Simulation summary

| formula | symmetry | theory | remark | total magnetic moment per formula unit [μB] |
|---|---|---|---|---|
| BaMoO6P | P312, #149 | PBEsol+U | not the ground state | 1.00 |
| Sc<sub>2</sub>VNiO<sub>6</sub> | #14 | DFT-PBEsol | doubtful; another spin order may be lower | 1.0 |
| Sc<sub>2</sub>Zr<sub>3</sub>Ge<sub>3</sub>B | #193 | DFT-r2SCAN | the magnetic order is undecided | 0.00 |
| Ga<sub>4</sub>(NH<sub>3</sub>)(NH<sub>2</sub>)Cl<sub>9</sub> | #1 | r²SCAN+D4 | - | 0.00 |
| Mn<sub>2</sub>Ga<sub>2</sub>Si | #164 | vdW-DF-cx | - | 3.83 |
| CaRuO<sub>4</sub>F | #12 | DFT-HSE06 | other calculations of this phase find no net moment | 1.00 |
| NaTmO<sub>2</sub> | #15 | DFT-r2SCAN | 4f moments left out | 0.00 |
| CsKMnBr4 | P21/m | r²SCAN+U+rVV10 | - | 0.00 |
| monoclinic copper germanium sulfide | #9 | DFT-r2SCAN | - | 0.00 |
| TiAg<sub>2</sub>Au | #139 | DFT-PBEsol | - | 0.37 |
| La<sub>3</sub>NpO<sub>8</sub> | #36 | DFT-r2SCAN | - | 0.00 |
| RbNaTe | #129 | DFT-PBE | - | 0.00 |
| CuAl2O4 | Fd-3m | r²SCAN+D3(BJ)-ATM | - | 1.00 |
| PtBe | Pm-3m | DFT-PBE | - | 0.00 |
| ThSe | Fm-3m | r²SCAN+rVV10 | - | 0.00 |
| RuCo2Cu | Cm | DFT-PBEsol | another spin order may be lower | 3.47 |
| Nb<sub>4</sub>VC<sub>3</sub> | #194 | DFT-r2SCAN | another spin order may be lower | 2.65 |
| CoFe2Ni | P4mm | DFT (LDA) | another spin order may be lower | 7.28 |
| silver tantalate (AgTaO<sub>3</sub>) | #167 | r²SCAN+rVV10 | - | 0.00 |
| LaY<sub>3</sub>S<sub>6</sub> | #11 | DFT-HSE06 | - | 0.00 |
| Y<sub>5</sub>AsP<sub>3</sub> | #160 | DFT-HSE06 | - | 0.00 |
| MnFe<sub>2</sub>Ni | #123 | DFT (LDA) | doubtful | 2.38 |
| Rb<sub>2</sub>AgHgF<sub>6</sub> | #87 | DFT-r2SCAN | - | 1.0 |
| IrCo<sub>3</sub> | #187 | DFT-PBE | - | 5.39 |